[r2SCAN+rVV10] triclinic PdTeI2 in P-1, no. 2: C11 = 36.4 GPa, C12 = 16.8 GPa, C13 = 16.3 GPa, C22 = 62.0 GPa, C23 = 13.2 GPa, C33 = 30.3 GPa
[r2SCAN] cubic Ti-Mn-Fe compound Ti2MnFe in Fm-3m, no. 225: C11 = 112 GPa, C12 = 29.6 GPa, C44 = 50.5 GPa
[r2SCAN+rVV10] C16H24Cl2N2O4 in P-1: C45 = -2.1 GPa, C46 = 0.7 GPa, C56 = -2.0 GPa
[r2SCAN] MgHfRuPt in F-43m: C11 = 294 GPa, C12 = 122 GPa, C44 = 94.2 GPa
[r2SCAN+rVV10] tetragonal strontium calcium sulfide Sr3CaS4 in P4/mmm, no. 123: C11 = 103 GPa, C12 = 45.5 GPa, C13 = 19.3 GPa, C33 = 130 GPa, C44 = 28.9 GPa, C66 = 55.1 GPa
[r2SCAN] BaLaCuRuO6 in P1: C11 = 258 GPa, C12 = 101 GPa, C13 = 110 GPa, C22 = 248 GPa, C23 = 108 GPa, C33 = 189 GPa
[r2SCAN] cubic Ca-Pd-Sn compound Ca3Pd6Sn2 in Im-3m, no. 229: C11 = 91.6 GPa, C12 = 53.2 GPa, C44 = 45.0 GPa
[r2SCAN+U] orthorhombic V5O4(BO3)2 in P21212, no. 18: C11 = 312 GPa, C12 = 99.3 GPa, C13 = 112 GPa, C22 = 248 GPa, C23 = 69.9 GPa, C33 = 249 GPa
[r2SCAN+rVV10] Pd2TiTe3 in P21/m: C46 = -8.3 GPa
[r2SCAN] orthorhombic Ca-Cu-In compound CaCu2In3 in Cmcm, no. 63: C11 = 51.1 GPa, C12 = 47.1 GPa, C13 = 50.8 GPa, C22 = 99.7 GPa, C23 = 57.9 GPa, C33 = 115 GPa
[r2SCAN] hexagonal Sc-Ni-Sn compound ScNi2Sn in P63/mmc, no. 194: C11 = 226 GPa, C12 = 93.2 GPa, C13 = 79.2 GPa, C33 = 282 GPa, C44 = 38.3 GPa
[r2SCAN] orthorhombic Ca-Ag-In compound Ca3Ag2In in Cmmm, no. 65: C11 = 79.0 GPa, C12 = 14.0 GPa, C13 = 27.2 GPa, C22 = 79.3 GPa, C23 = 28.7 GPa, C33 = 61.4 GPa
[r2SCAN] monoclinic Hf-Mo-Mn compound HfMo2Mn9 in Cm, no. 8: C46 = 1.8 GPa
[r2SCAN] monoclinic Y8Se3S4 in C2/m, no. 12: C11 = 192 GPa, C12 = 29.4 GPa, C13 = 28.8 GPa, C22 = 186 GPa, C23 = 29.0 GPa, C33 = 191 GPa
[r2SCAN+U] triclinic V3Mo(PO4)6 in P1, no. 1: C24 = -9.5 GPa, C25 = -3.9 GPa, C26 = -5.5 GPa, C34 = -0.8 GPa, C35 = -5.3 GPa, C36 = -1.5 GPa
[r2SCAN] TiNb2Al in P4/mmm (remark: elastically unstable): C11 = 154 GPa, C12 = 200 GPa, C13 = 98.3 GPa, C33 = 246 GPa, C44 = 69.0 GPa, C66 = 117 GPa
[r2SCAN+rVV10] rhombohedral cesium rubidium iodide CsRb4I5 in R-3m, no. 166: C11 = 19.7 GPa, C12 = 6.4 GPa, C13 = 10.7 GPa, C33 = 15.9 GPa, C44 = 10.9 GPa, C14 = 5.9 GPa
[r2SCAN] tetragonal Sr-Cu-Ga compound SrCu4Ga4 in I4/m, no. 87: C11 = 121 GPa, C12 = 91.4 GPa, C13 = 36.0 GPa, C33 = 191 GPa, C44 = 28.9 GPa, C66 = 65.4 GPa
[r2SCAN] Fe7Ni3 in C2/m: C46 = -2.5 GPa
[r2SCAN] monoclinic Ba-Sr-Zn compound BaSr6Zn2 in C2/m, no. 12: C11 = 29.6 GPa, C12 = 8.0 GPa, C13 = 6.6 GPa, C22 = 32.4 GPa, C23 = 5.3 GPa, C33 = 29.8 GPa
[r2SCAN+rVV10] Rb2PuCl5 in Pnma: C44 = 19.1 GPa, C55 = 8.4 GPa, C66 = 14.8 GPa
[r2SCAN] tetragonal Y-Fe-Al compound Y4Fe3Al16 in P4/mmm, no. 123: C11 = 170 GPa, C12 = 52.7 GPa, C13 = 39.8 GPa, C33 = 191 GPa, C44 = 63.6 GPa, C66 = 79.8 GPa
[r2SCAN+rVV10] C15H9BrN2O in P-1: C24 = 4.1 GPa, C25 = 2.5 GPa, C26 = 1.4 GPa, C34 = 13.2 GPa, C35 = 6.6 GPa, C36 = 5.4 GPa
[r2SCAN] Tm2FeC4 in Ibam: C44 = 59.4 GPa, C55 = 79.3 GPa, C66 = 46.9 GPa
[r2SCAN+rVV10] trigonal barium calcium antimonide BaCa2Sb2 in P-3m1, no. 164: C11 = 58.5 GPa, C12 = 26.0 GPa, C13 = 22.2 GPa, C33 = 43.9 GPa, C44 = 25.9 GPa, C14 = 1.2 GPa
[r2SCAN+rVV10] rhombohedral lanthanum iridium platinum telluride La8Ir3PtTe4 in R-3m, no. 166: C11 = 106 GPa, C12 = 43.8 GPa, C13 = 51.2 GPa, C33 = 109 GPa, C44 = 29.4 GPa, C14 = -9.4 GPa
[r2SCAN+U] monoclinic CeB4O6(OH)2Cl in Cc, no. 9: C46 = -1.7 GPa
[r2SCAN+rVV10] Ba2MgBi2 in Ibam: C44 = 11.9 GPa, C55 = 17.7 GPa, C66 = 13.3 GPa
[r2SCAN] orthorhombic erbium copper oxide Er2Cu2O5 in Pna21, no. 33: C11 = 235 GPa, C12 = 80.5 GPa, C13 = 116 GPa, C22 = 210 GPa, C23 = 90.5 GPa, C33 = 233 GPa
[r2SCAN+rVV10] tetragonal barium hafnium selenide Ba3Hf2Se7 in I4/mmm, no. 139: C11 = 121 GPa, C12 = 27.4 GPa, C13 = 31.4 GPa, C33 = 106 GPa, C44 = 20.7 GPa, C66 = 26.7 GPa
[r2SCAN+rVV10] tetragonal Cd2TeS in I-42d, no. 122: C11 = 62.8 GPa, C12 = 45.8 GPa, C13 = 46.4 GPa, C33 = 62.9 GPa, C44 = 22.6 GPa, C66 = 20.7 GPa
[r2SCAN] SrNiSnGe2 in I4mm: C11 = 113 GPa, C12 = 59.6 GPa, C13 = 54.1 GPa, C33 = 120 GPa, C44 = 39.2 GPa, C66 = 38.8 GPa